Calculated properties

At the DFT code (r2SCAN) level, Zn-doped GaAs (10^19.91 cm⁻³) grown at 900 °C with an anion share of 0.6 shows a log₁₀ of the valence-band hole concentration in cm⁻³ of 19.91, an acceptor depth of 0.0222 eV, a log10 of the compensating charge concentration in cm⁻³ of 14.88 and a chemical potential excess over saturation of -0.478 eV.

At the VASP (PBEsol) level, boron-doped 4H-SiC with a doping concentration of 10^19.45 cm⁻³, grown at 2200 °C, an anion share of 1 and a hydrogen pressure of 10^−1 bar (remark: hydrogen from H2 or its compound with the anion, whichever gives it the lower chemical potential) shows a log₁₀ of the valence-band hole concentration in cm⁻³ of 18.67, a log10 of the compensating charge concentration in cm⁻³ of 15.77 and a chemical potential excess over saturation of -0.497 eV.

At the VASP (PBEsol with hybrid band edges) level, CuGaSe2 with 10^17 magnesium dopant atoms per cubic centimetre, synthesized at 950 °C with the anion share set to 1 and the copper share to 0.6 shows a log₁₀ of the valence-band hole concentration in cm⁻³ of 18.41 and a chemical potential excess over saturation of -1.19 eV.

According to VASP (PBEsol), Na-doped SnS (10^19.55 cm⁻³) grown at 550 °C with an anion share of 1 has a log₁₀ of the valence-band hole concentration in cm⁻³ of 19.91, a log10 of the compensating charge concentration in cm⁻³ of 13.15 and a chemical potential excess over saturation of -0.338 eV.

At the DFT code (r2SCAN) level, WS2, doped with 10^20.67 cm⁻³ Ta, grown at 1100 °C with anion share 0.9 shows a log₁₀ of the valence-band hole concentration in cm⁻³ of 20.67, an acceptor depth of 0.110 eV and a chemical potential excess over saturation of -0.0825 eV.

At the VASP (PBEsol with hybrid band edges) level, Te-doped CuBr (10^18 cm⁻³) grown at 250 °C with an anion share of 0.6 shows a log₁₀ of the valence-band hole concentration in cm⁻³ of 15.33, an acceptor depth of 0.720 eV, a log10 of the compensating charge concentration in cm⁻³ of 19.56, a log₁₀ solid solubility (cm⁻³) of 16.31 and a chemical potential excess over saturation of 0.0933 eV.

According to VASP (PBEsol with hybrid band edges), Li-doped ZnTe (10^20.5 cm⁻³) grown at 1000 °C with an anion share of 1 has a log₁₀ of the valence-band hole concentration in cm⁻³ of 18.92, a log₁₀ solid solubility (cm⁻³) of 21.08 and a chemical potential excess over saturation of -0.0914 eV.